First-principles data

Compound & Symmetry & System & Method & Remark & Result & lab value \\
\hline
C12H14Cl2N2Pd & P-1 & - & r²SCAN+rVV10 & - & electrons per atom (filled shells, N 2p) 3.5; band centre from the valence band top (filled shells, N 2p) -5.43 eV; electrons per atom (filled shells, H 1s) 0.7; band centre from the valence band top (filled shells, H 1s) -5.58 eV; electrons per atom (filled shells, Pd 4d) 8.7; band centre from the valence band top (filled shells, Pd 4d) -1.53 eV & - \\
P4/nmm ZrSiSe(001) on Fm-3m Al(100) & - & - & r²SCAN+rVV10 & - & work of separation 0.549 J/m²; shortest distance across 2.62 Å; contact potential 0.588 eV & - \\
CuLa$_4$O$_7$(010) slab & C2/m & top layer CuLa4O7, then CuLa4O7, from the bulk band edges & r2SCAN meta-GGA & - & surface electron affinity 2.7 eV & - \\
TiRh4Zn3 & P4/mmm & - & r2SCAN meta-GGA & metallic, and in good metals electrons carry most of the heat & bulk over shear modulus 2.37; longitudinal sound speed 5.63 km/s; transverse sound speed 2.93 km/s; mean sound speed 3.28 km/s; Debye temperature 409 K; minimum lattice thermal conductivity 1.1 W/(m K) & - \\
CsTbTe$_4$ & P4/nbm & - & HSE06 hybrid DFT & - & lattice thermal conductivity along a at 300 K by the Boltzmann equation in HSE06 1.22 W/(m K); lattice thermal conductivity along b at 300 K by the Boltzmann equation in HSE06 1.22 W/(m K); lattice thermal conductivity along c at 300 K by the Boltzmann equation in HSE06 0.42 W/(m K); free path beyond which half of the heat is carried at 300 K by the Boltzmann equation in HSE06 17.8 nm; mean lattice thermal conductivity with one isotope of each element at 300 K by the Boltzmann equation in HSE06 0.96 W/(m K); share of the heat-carrying phonons' scattering that is by four-phonon collisions at 300 K by the Boltzmann equation in HSE06 7.6 % & - \\
NaGdGeO4 & Pnma & at 300 K & r2SCAN meta-GGA & - & median free path (heat carriers) 31 nm; median speed (heat carriers) 2.6 km/s; median lifetime (heat carriers) 11 ps & - \\
Br$_6$CdCsY & P312 & - & r2SCAN meta-GGA & - & lowest optical phonon at the zone centre (negative if imaginary) 31.32 cm⁻¹; mean electronic relative permittivity 2.823; long-wavelength refractive index (mean over directions) 1.680; birefringence (extraordinary less ordinary index) -0.117 & - \\
O$_4$SiZn$_2$ & I$\bar{4}$2d & - & GLLB-SC & - & computed smallest direct gap 5.294 eV & O4SiZn2 (willemite, R-3): band gap = 5.4 eV \\
amorphous AlBaBON (18.6 at.% Al, 15 at.% Ba, 10.6 at.% B, 49.6 at.% O and 6.1 at.% N) & - & - & r²SCAN+rVV10 & a learned potential made the glass & longitudinal speed of sound 4.54 km/s; transverse speed of sound 2.43 km/s & - \\
TaMo3Se8 & Pm & sheet, 2 layers & rVV10 & - & cleavage energy 0.5 J/m² & - \\
Ac$_3$Ce$_2$N$_6$U & C2/m & - & r2SCAN meta-GGA & - & states at the Fermi level per eV per atom of its element (N 2p) 0.019 & - \\
F$_6$LiTiTl & P312 & +3% biaxial strain in (0001), no Poisson relaxation & HSE06+BSE & - & binding energy of the lowest direct exciton 2.516 eV; energy of the lowest bright exciton 3.610 eV; refractive index at 589 nm with excitons 1.741 & - \\
Na2MgB4N4H20 & I41/a & - & r2SCAN meta-GGA & - & mean electron mass 1.30 electron masses & - \\
BrCl$_3$Se$_2$Sr$_4$ & Cm & at the lattice parameters of Sr$_4$Te$_2$BrCl$_3$ & optB88-vdW & - & computed band gap 3.1 eV & - \\
CaPtSi & P2$_1$/c & - & r2SCAN meta-GGA & - & colour CIELAB (L*) 76; colour CIELAB (a*) 3; colour CIELAB (b*) 2; colour CIELAB (C*) 3 & - \\
As$_4$Ga$_2$In$_3$Sb & R3m & - & r2SCAN meta-GGA & - & lattice constant a 4.260 Å; lattice constant c 52.47 Å & - \\
FeMn$_3$O$_{24}$P$_6$ & R3 & - & r²SCAN+U & - & states at the Fermi level per eV per atom of its element (Mn 3d) 0.14; states at the Fermi level per eV per atom of its element (Fe 3d) 0.047; states at the Fermi level per eV per atom of its element (P 3p) 0.005; states at the Fermi level per eV per atom of its element (O 2p) 0.50 & - \\
NOS$_2$Y$_3$ & C2/m & evaluated at temperature T = 300 K & r2SCAN meta-GGA & - & cubic forces at classical thermal displacements percent of harmonic 15; four phonon percent of heat carrying phonons scattering 7; tunnelling percent of conductivity 2 & - \\
F$_4$FeZn & Cmmm & - & r²SCAN+U & - & energy above hull 7 meV/atom; density 4.60 g/cm³ & - \\
cubic Al(100) on top of tetragonal Cu$_2$CdSnTe$_4$(001) & - & - & r²SCAN+rVV10 & this method failed a lab check: work of separation & work of separation 0.90 J/m² & - \\
LaYNi4Sn2 & P-6m2 & (11-20) surface, 4.3 Å film & DFT (PBEsol) & - & work function 3.3 eV & - \\
Ca$_2$GaP$_3$Pd$_7$ & I$\bar{4}$m2 & - & r2SCAN meta-GGA & - & absorption of a small sphere in water (400 to 700 nm) 21 μm²/μm³; absorption of a small sphere in water (700 to 1350 nm) 6.5 μm²/μm³ & - \\
Al$_2$GaN$_3$ & Cmc2$_1$ & - & MPB, on r²SCAN with the gap of HSE06 & - & least pitch of two waveguides at 532 nm 858 nm & - \\
Nb7Ta & I4/mmm & - & OFR2 & - & volume 18 Å³ per atom & - \\
Ba$_8$Pd$_3$Pt$_2$ & C2/m & - & r2SCAN meta-GGA & - & elastic constant (C46) 0.9 GPa & - \\
UCl3F & C2/m, monoclinic & - & HSE06 hybrid DFT & - & computed band gap 3.1 eV & - \\
Sc3SnS6 & R-3 & - & r2SCAN meta-GGA & - & rms displacement along one axis at 298 K (Sc) 0.091 Å; rms displacement along one axis at 298 K (Sn) 0.096 Å; rms displacement along one axis at 298 K (S) 0.096 Å & - \\
AgBS$_2$(110) slab & I$\bar{4}$2d & top layer S, then AgB & r2SCAN meta-GGA & - & surface energy 0.2 J/m² & - \\
O$_8$SnTi$_2$Zr & P422 & - & CHGNet 0.3.0 (machine-learned potential) & - & lowest optical phonon at the zone centre (negative if imaginary) 83.46 cm⁻¹ & - \\
Y2MnRe3Al4C2 & Fmmm & - & MACE-MPA-0 (machine-learned potential) & - & lowest optical phonon at the zone centre (negative if imaginary) 43.78 cm⁻¹ & - \\
antiperovskite Ca$_3$OSn & - & - & HSE06 with spin–orbit coupling & - & undoped Seebeck coefficient with scattering by density of states (300 K) 122 μV/K; undoped Seebeck coefficient with scattering by density of states (600 K) 75 μV/K; undoped Seebeck coefficient with scattering by density of states (900 K) 54 μV/K & - \\
δ-LiO$_5$V$_2$ & - & - & r2SCAN meta-GGA & - & largest atomic moment 0.35 μB; magnetisation 0.00 T; lead of parallel spins over the best other order -13 meV per magnetic atom & - \\